intermetallic CaLa2YCo (P4/mmm) by r2SCAN → magnitude of the Co quadrupole coupling constant 79.3 MHz, position of the highest-frequency peak in the cobalt NQR spectrum 17.0 MHz
CaBi2TiO6 (R3) by r2SCAN → magnitude of the Ti quadrupole coupling constant 18.2 MHz, position of the highest-frequency peak in the titanium NQR spectrum 3.89 MHz
C14H16N2O8Zn (P-1) by r2SCAN+rVV10 → magnitude of the Zn quadrupole coupling constant 13.0 MHz, position of the highest-frequency peak in the zinc NQR spectrum 3.74 MHz
strontium lanthanum titanium oxide (SrLaTi2O6) (I-42m) by r2SCAN+U → magnitude of the La quadrupole coupling constant 56.7 MHz, position of the highest-frequency peak in the lanthanum NQR spectrum 12.2 MHz, V_zz(Ti) -0.61 ×10²¹ V/m², asymmetry parameter η of the Ti EFG tensor 0.00, magnitude of the Ti quadrupole coupling constant 3.63 MHz, position of the highest-frequency peak in the titanium NQR spectrum 0.779 MHz